C₃H₈NO₆PZn [No. 14] | r²SCAN+rVV10 | nearest-neighbour H–O distance: 0.99 Å | nearest-neighbour N–H distance: 1.03 Å | nearest-neighbour H–C distance: 1.09 Å | nearest-neighbour C–O distance: 1.24 Å | nearest-neighbour P–O distance: 1.52 Å | nearest-neighbour Zn–O distance: 1.92 Å